Task: estimate the r2SCAN+U+rVV10 result for orthorhombic Rb3Mn2Br4Cl3 in Immm.
Answer: net magnetization 0.00 μ_B/atom

Task: estimate the PET-MAD-S 1.6+D3(BJ) (machine-learned potential) result for a sheet of Sn2S3Se in Cm (2 layers).
Answer: cleaving energy 0.33 J/m2

Task: estimate the r2SCAN+rVV10 result for 74ZnO-14SnO2-12MgO glass (mol%) (remark: a learned potential made the glass).
Answer: volumetric mass density 5.562 g cm⁻³, elastic modulus 107.118 GPa, average cation coordination number 4.480, average distance between bonded atoms 2.004 Å and formation energy relative to the pure elements -1.738 eV atom⁻¹

Q: What does r2SCAN+rVV10 give for monoclinic C8H40N4O16P4 in P21/c?
A: The band-gap shift per unit pressure is 209 meV/GPa, the calculated dE_g/d ln V is -4.51 eV, the calculated logarithmic volume derivative of the minimum direct bandgap is -4.88 eV and the hydrostatic bulk modulus is 21.5 GPa.

Task: estimate the WC result for tetragonal MgHg4Se4Te in I-4m2.
Answer: lowest optical-branch frequency at the BZ center (negative for an imaginary mode) 16.05 cm⁻¹

Task: estimate the r2SCAN+D3(BJ)+SOC result for the (100) surface of MgPd5Zn2 in I4/mmm (8.2 Å film).
Answer: electronic DOS in a window of about ±0.2 eV centered on the Fermi energy 0.238 states/eV per atom

Q: What does r2SCAN give for cubic SrF2 in Fm-3m?
A: The mean Bader charge on strontium atoms is 1.72 e and the mean Bader charge on fluorine atoms is -0.86 e.

Q: What does HISS give for A15 V3Co ((110)-plane biaxial strain: -1%)?
A: The calculated E_gap is 0.00 eV.

Task: estimate the DD-RSH-CAM result for Li on Zn's site in Zn2SiO4-III in Pnma (remark: further charges may be stable).
Answer: (0/−) charge transition level above the VBM 2.50 eV and (0/−) charge transition level below the CBM 4.56 eV

Q: What does r2SCAN+rVV10 give for a neutral Ga vacancy in InGa2Sb3 in Cc (site 4a at 0.5 0.25 1.0, Ga-rich)?
A: The E_f is 2.06 eV.

Task: estimate the HSE06 result for an In-on-Hf substitution in ferroelectric orthorhombic hafnium(IV) oxide (remark: further charges may be stable).
Answer: (+/−) charge transition level above the VBM 0.79 eV and (+/−) charge transition level below the CBM 5.29 eV

Q: What does r2SCAN shifted to the HSE06 gap give for monoclinic GdAg2O4 in C2/c?
A: The calculated E_onset − Eg is 0.09 eV, the photon energy at which the direct absorption coefficient reaches 10 μm⁻¹ is 1.79 eV, the direct optical absorption coefficient α at λ = 589 nm is 25 per μm and the ideal PCE at 0.5 μm absorber thickness (direct transitions only) is 24.8 %.